Calculated properties

r2SCAN+U run on W2P3O12 [No. 148] finished: mean Bader basin volume V_Bader of W = 10.4 Å^3, mean Bader basin volume V_Bader of P = 2.7 Å^3, mean Bader basin volume V_Bader of O = 16.1 Å^3
r2SCAN+rVV10 run on La6SnSb5 [C2/m] finished: mean Bader basin volume V_Bader of La = 24.8 Å^3, mean Bader basin volume V_Bader of Sn = 45.1 Å^3, mean Bader basin volume V_Bader of Sb = 44.9 Å^3